{"compound": "barium zinc fluoride", "space_group": "Cmc2₁, No. 36", "system": "Ba vacancy", "method": "r2SCAN with HSE06 band edges", "remark": "further charges may be stable", "no. of unpaired electrons for defect charge -1": 1, "no. of unpaired electrons for defect charge -2": 0.00}
{"compound": "Sc₃Fe₂Sn₄", "space_group": "C2/m, No. 12", "method": "r2SCAN meta-GGA", "main component Vzz of the EFG tensor at Fe [×10²¹ V/m²]": 3.03, "Fe quadrupolar asymmetry parameter ηQ": 0.93}
{"compound": "LuTeCl", "space_group": "Pmmn, No. 59", "method": "r2SCAN+rVV10", "electron effective mass along b [m_e]": 0.70, "a-axis electron effective mass [m_e]": 0.89, "electron effective mass along c [m_e]": 1.7}
{"compound": "tetragonal GeO₂ (110)/InGaAs₂ (100) [zincblende (110)]", "method": "r2SCAN+rVV10 with HSE06 band edges", "band offset VBM(GeO₂) − VBM(InGaAs₂) [eV]": -2.98, "band offset CBM(GeO₂) − CBM(InGaAs₂) [eV]": 0.213}
{"compound": "TiN (100) deposited on MgO (100), lattice match 2", "method": "r2SCAN+rVV10", "remark": "this method failed a lab check: work of separation", "work of separation W_sep [J m-2]": 0.551}
{"compound": "monolayer MoTe₂ stacked on monolayer TiNBr", "method": "HSE06 with r2SCAN's spin-orbit shift", "remark": "unreliable, as it has next to no gap", "theoretical bandgap of TiNBr [eV]": 1.60, "theoretical bandgap of MoTe₂ [eV]": 1.37}
{"compound": "HfTa2TiO8", "space_group": "Cm", "system": "P substituting for O (site 4 of 8), 1 in 24", "method": "r2SCAN meta-GGA", "DOS within ~0.4 eV of EF [states/eV per atom]": 0.232}
{"compound": "CsCu₂Sc₃Te₆ (710) surface", "space_group": "C2/m, No. 12", "system": "CuTe-terminated, with CsSc₃Te₄ beneath, from the bulk band edges", "method": "r2SCAN+rVV10", "surface IP [eV]": 4.42}